Within DFT (PBE), NbN (Fm-3m) is found to have a unit cell volume of 87.23 Å³ and a number of formula units Z of 4.
Ag<sub>2</sub>SnTe<sub>2</sub>Se (Cm) was studied in hybrid DFT (HSE06), where its unit cell volume equals 382.4 Å³ and its number of formula units Z equals 2.
RbFeTiS<sub>3</sub> (Cmcm) was studied in DFT (r2SCAN), where its unit cell volume equals 517.7 Å³ and its number of atoms in the cell equals 24.
Within PBEsol+D3(BJ), PS<sub>2</sub> (C2/m) is found to have a unit cell volume (12 atoms) of 203.9 Å³ and a volume per atom of 17.00 Å³.
Within rev-vdW-DF2, GeBi<sub>2</sub>In<sub>2</sub>Te<sub>7</sub> (P-3m1) is found to have a unit cell volume (Z = 1) of 383.4 Å³.
Mo<sub>3</sub>S<sub>3</sub>Se<sub>2</sub>Te (Cm) was studied in r2SCAN+rVV10, where its unit cell volume equals 364.9 Å³, its number of atoms in the cell equals 18 and its volume per atom equals 20.27 Å³.
MgGa (P-1) was studied in DFT (PBEsol), where its unit cell volume (Z = 8) equals 303.0 Å³.
Within DFT (r2SCAN), SnPbTi<sub>2</sub>O<sub>6</sub> (I4mm) is found to have a unit cell volume of 265.7 Å³ and a number of atoms in the cell of 20.
Within DFT (r2SCAN), Ni<sub>3</sub>Ga<sub>2</sub>Ge (P6/mmm) is found to have a unit cell volume of 83.22 Å³ and a number of formula units Z of 1.
Within DFT (r2SCAN), SrCu<sub>7</sub>O<sub>12</sub> (Im-3) is found to have a unit cell volume (Z = 2) of 382.4 Å³.
Ba<sub>2</sub>B<sub>10</sub>O<sub>17</sub> (P-1) was studied in vdW-DF3-opt2, where its unit cell volume equals 615.4 Å³, its number of formula units Z equals 2 and its volume per atom equals 10.61 Å³.
GaAlNSb (Pmm2) was studied in PET-OMAD-S (machine-learned potential), where its unit cell volume (4 atoms) equals 72.93 Å³.
Sm<sub>2</sub>W<sub>2</sub>C<sub>3</sub> (C2/m) was studied in DFT (r2SCAN), where its unit cell volume (Z = 2) equals 216.2 Å³.
Within PW91, Ru<sub>2</sub>IrAg (C2/m) is found to have a unit cell volume (Z = 2) of 119.5 Å³.
Within DFT-LDA, IrCoNi<sub>2</sub>Al<sub>4</sub> (I4mm) is found to have a unit cell volume (Z = 2) of 189.9 Å³.
Within DFT (r2SCAN), double perovskite Sr<sub>2</sub>MgWO<sub>6</sub> (I4/m) is found to have a unit cell volume of 247.4 Å³ and a number of formula units Z of 2.
Within SevenNet-0 (machine-learned potential), rhombohedral Zn2AsBr (#160) is found to have a unit cell volume (hexagonal axes, 12 atoms) of 326.7 Å³.
NdAgHg (P-6m2) was studied in r2SCAN+rVV10, where its unit cell volume equals 70.68 Å³ and its number of atoms in the cell equals 3.
monazite-type SrCrO<sub>4</sub> was studied in DFT (r2SCAN), where its unit cell volume equals 343.7 Å³ and its number of atoms in the cell equals 24.
Within DFT (PBEsol), Li<sub>2</sub>Sc<sub>2</sub>SiS<sub>6</sub> (Cc) is found to have a unit cell volume of 924.7 Å³ and a number of atoms in the cell of 44.
Sc6O (P-31m) was studied in DFT (PBEsol), where its unit cell volume equals 141.0 Å³ and its number of atoms in the cell equals 7.
WSiP3 (P63/mmc) was studied in rev-vdW-DF2, where its unit cell volume (20 atoms) equals 359.6 Å³.
La2Ni4GeP3 (P4mm) was studied in DFT (r2SCAN), where its unit cell volume equals 159.2 Å³ and its number of formula units Z equals 1.
Within DFT (PBEsol), β-AuSe is found to have a unit cell volume (Z = 4) of 177.3 Å³.
Within DFT (r2SCAN), hexagonal SnPt2Tb (#194) is found to have a unit cell volume (8 atoms) of 161.6 Å³.
TaSi<sub>3</sub>Ge<sub>4</sub> (P-43m) was studied in PET-OMat-S (machine-learned potential), where its unit cell volume equals 186.1 Å³, its number of atoms in the cell equals 8 and its volume per atom equals 23.27 Å³.
CuCdAlTe<sub>3</sub> (Cm) was studied in MACE-MPA-0 (machine-learned potential), where its unit cell volume equals 371.2 Å³, its number of atoms in the cell equals 12 and its volume per atom equals 30.93 Å³.
Fe<sub>5</sub>CoRh<sub>2</sub> (I4/mmm) was studied in HISS, where its unit cell volume (Z = 2) equals 208.5 Å³.
Within DFT (r2SCAN), CsHg2AlSe4 (P3121) is found to have a unit cell volume of 768.5 Å³ and a number of formula units Z of 3.
Within r2SCAN+rVV10, LiSrAs (Pnma) is found to have a unit cell volume (12 atoms) of 274.8 Å³.
Within DFT (PBE), In<sub>3</sub>Ga<sub>2</sub>P<sub>4</sub>As (R3m) is found to have a unit cell volume (hexagonal axes) of 742.2 Å³ and a number of atoms in the cell of 30.
cubic ReO<sub>3</sub> was studied in rev-vdW-DF2, where its unit cell volume equals 52.91 Å³, its number of atoms in the cell equals 4 and its volume per atom equals 13.23 Å³.